Calculated properties

Fe7Pt6 (space group R-3m)
functional: r²SCAN
largest atomic moment: 3.01 μB
magnetisation: 1.47 T
size of the spin polarisation at Fermi level: 53 %
lead of parallel spins over the best other order: 28 meV per magnetic atom

La3Cu2Au intermetallic (space group P-3m1)
functional: r²SCAN
unscreened plasma energy of free electrons: 4.91 eV
lowest plasmon: 10.48 eV
plasmonic quality −ε1/ε2 at 633 nm: 0.13
sunlight absorbed by an opaque piece: 40 %
daylight through a 10 nm film: 29 %
width of hyperbolic range: 0.00 eV

monoclinic NiP2
functional: r²SCAN
elastic constant (C11): 132 GPa
elastic constant (C12): 62.5 GPa
elastic constant (C13): 101 GPa
elastic constant (C22): 370 GPa
elastic constant (C23): 73.9 GPa
elastic constant (C33): 265 GPa

high-temperature tetragonal La2NiO4
functional: PBEsol+U
strongest infrared line: 250 cm-1
strongest infrared line's intensity: 2252 km/mol
total infrared intensity: 5787 km/mol
highest polar longitudinal frequency: 710 cm-1

Sn12TeS23 (space group R3)
functional: HSE06+D3
formation energy: -0.49 eV per atom

CaSnTeO6 (space group P312)
functional: r²SCAN
shear modulus: 54.9 GPa
Young's modulus: 141 GPa
Poisson ratio: 0.28
density: 5.25 g/cm³
hydrostatic bulk modulus: 94.8 GPa
universal anisotropy index: 0.82

Sc2FeSn6 intermetallic (space group Cmmm)
functional: r²SCAN
mean Bader charge (Sc): 1.44 e
mean Bader charge (Fe): -0.07 e
mean Bader charge (Sn): -0.47 e

ScAgPo2 (space group P-3m1)
functional: r2SCAN+rVV10
formation energy: -0.66 eV per atom

2-MnP4 (space group P-1), O_P, Wyckoff position 2i (0.3, 0.65, 0.42), at the chemical potential limit that most favours the defect
functional: r2SCAN with HSE06 band edges
remark: further charges may be stable
formation energy with Fermi level at valence band top (charge 0): 2.77 eV
formation energy with Fermi level at valence band top (charge -1): 3.86 eV
formation energy with Fermi level at valence band top (charge -2): 5.31 eV
formation energy with Fermi level at valence band top (charge -3): 6.37 eV

CsCN5 (space group P21/c)
functional: r²SCAN
mean electron effective mass: 26.00 electron masses

yttrium rhodium antimonide (Y4RhSb) (space group C2/c)
functional: r²SCAN
nearest neighbours (Y–Rh): 2.84 Å
nearest neighbours (Y–Sb): 3.19 Å

Cu3Au-type Mn3Pt, +1.2% uniaxial strain parallel to [110]
functional: PET-OMat-S (machine-learned potential)
energy relative to the unstrained cell: 1.501 meV/atom
uniaxial stress, positive in tension: 2.985 GPa

ordered SrSe0.5S0.5 (space group P4/mmm), mobile electrons
functional: r2SCAN with spin–orbit coupling
highest power factor over relaxation time (300 K): 10 ×10¹⁰ W/(m K² s)
highest power factor over relaxation time (600 K): 29 ×10¹⁰ W/(m K² s)
highest power factor over relaxation time (900 K): 52 ×10¹⁰ W/(m K² s)

barium vanadium fluoride (BaVF6) (space group R-3m)
functional: MACE-MPA-0 (machine-learned potential)
remark: doubtful: the cell is unstable against strain in DFT
shear modulus (Hill average): 17.35 GPa
Young's modulus (Hill average): 45.97 GPa
elastic constant C11: 69.94 GPa
elastic constant C12: 40.88 GPa
elastic constant C13: 23.05 GPa
elastic constant C33: 79.03 GPa

AgCuAsO4 (space group I-4)
functional: r²SCAN
electron mass (in the ab plane): 6.8 m_e
electron mass (along c): 8.9 m_e

calcium gold indium silicide (CaAu7In2Si2) (space group C2/m)
functional: r²SCAN
plasma frequency: 4.45 eV
rms Fermi velocity: 6.70 ×10⁵ m/s
resistivity times mean free path: 17.9 ×10⁻¹⁶ Ω m²
lowest plasma frequency: 3.76 eV
highest plasma frequency: 5.22 eV
resistivity times mean free path along best axis: 13.9 ×10⁻¹⁶ Ω m²

lithium beryllium nitride (LiBeN) (space group P21/c), T/K = 600
functional: r²SCAN
lattice thermal conductivity (a): 7.4 W/(m K)
lattice thermal conductivity (b): 7.3 W/(m K)
lattice thermal conductivity (c): 13 W/(m K)

demicheleite-(I) (BiSI)
functional: r2SCAN+rVV10 and r2SCAN
strongest infrared line: 192 cm-1
strongest infrared line's intensity: 376 km/mol
total infrared intensity: 1012 km/mol
highest polar longitudinal frequency: 299 cm-1

thallium lead zirconium selenide (Tl2PbZrSe4) (space group C2/c)
functional: r2SCAN+rVV10 shifted to the HSE06 gap
theoretical onset above band gap: 0.82 eV
onset of direct absorption at 10 per μm: 2.41 eV
direct absorption at 589 nm: 2.9 per μm
efficiency of an ideal solar cell 0.5 μm thick by direct absorption: 12.6 %

bismuth manganese rhodium selenide (BiMnRhSe4) (space group C2/m)
functional: r2SCAN+rVV10
theoretical least direct gap: 0.56 eV

Ca4PdO6 (space group R-3c)
functional: AMSET without the carriers' screening of phonons (r2SCAN's bands fitted to HSE06's, with spin-orbit coupling)
share of polar phonons in the pure crystal's scattering of holes at 900 K: 98 %
ratio of the best axis's peak power factor with holes at 900 K by AMSET to the worst axis's at that doping: 1.2
peak power factor with holes at 900 K by AMSET along the best axis: 1.6 μW/(cm K²)
conductivity with 10¹⁹ holes per cm³ at 900 K by AMSET: 0.00 S/cm
mobility with 10¹⁹ holes per cm³ at 900 K by AMSET: 0.0 cm²/(V s)

ML PtSe2 contacted by Zn(10-10)
functional: r2SCAN+rVV10 with HSE06 band edges
remark: this method failed a lab check: a barrier's change between two contacts, against spectra
electron barrier: 0.755 eV
hole barrier: 0.986 eV

wurtzite ZnO, Vac_O-mediated N_O diffusion, q=+1
functional: RPA+ on HSE06's orbitals
remark: this method missed its lab check
migration barrier (within the (0 0 1) plane): 1.66 eV

HfPd6Zn (space group P4/mmm), +1.5% biaxial strain in the (001) plane
functional: PBEsol
density of states within about 0.2 eV of the Fermi level: 0.805 states/eV per atom
energy relative to the unstrained cell: 3.048 meV/atom
mean in-plane stress, positive in tension: 2.121 GPa